Simulation summary

MgNi4Si (Cmmm) by r²SCAN => unit cell volume (Z = 2) 148.3 Å³, volume per atom 12.36 Å³
W2Mo (Fmmm) by GGA-PBE => cell volume V 192.6 Å³, number of formula units Z 4, volume per atom 16.05 Å³
Cd5SeS2Te2 (Cm) by Stillinger-Weber (force field) => cell volume 576.3 Å³, number of atoms in the cell 20
LaCu7O12 (Im-3) by r2SCAN+U => unit cell volume 389.2 Å³, number of formula units Z 2, volume per atom 9.730 Å³